Calculated properties

- Mg2Au4Zn3 (space group C2/m): r²SCAN nearest neighbours (Zn–Zn) 2.56 Å, nearest neighbours (Au–Zn) 2.63 Å, nearest neighbours (Mg–Au) 2.77 Å
- C6H8MnO4S2 (space group P2_12_12): r2SCAN+rVV10 nearest neighbours (H–C) 1.09 Å, nearest neighbours (C–O) 1.25 Å, nearest neighbours (C–S) 1.80 Å, nearest neighbours (Mn–O) 2.10 Å
- Sc6Ge2PS3 (space group C2/m): r²SCAN nearest neighbours (Sc–P) 2.63 Å, nearest neighbours (Sc–Ge) 2.65 Å, nearest neighbours (Sc–S) 2.66 Å
- Sr2Au7In (space group P-4m2): r²SCAN nearest neighbours (Au–Au) 2.68 Å, nearest neighbours (Au–In) 2.84 Å, nearest neighbours (Sr–Au) 3.24 Å
- Ba12Ag6Al (space group Im-3): r²SCAN nearest neighbours (Ag–Ag) 2.82 Å, nearest neighbours (Ba–Ag) 3.34 Å, nearest neighbours (Ba–Al) 4.05 Å
- YRh2CuB (space group P4/mmm): r²SCAN nearest neighbours (Cu–B) 2.05 Å, nearest neighbours (Rh–B) 2.10 Å, nearest neighbours (Y–Rh) 2.93 Å
- Sc2Mg3Pt4 (space group C2/m): r²SCAN nearest neighbours (Mg–Mg) 2.72 Å, nearest neighbours (Mg–Pt) 2.74 Å, nearest neighbours (Sc–Pt) 2.74 Å
- Fe3NiSb12 (space group R-3): r²SCAN nearest neighbours (Fe–Sb) 2.55 Å, nearest neighbours (Ni–Sb) 2.58 Å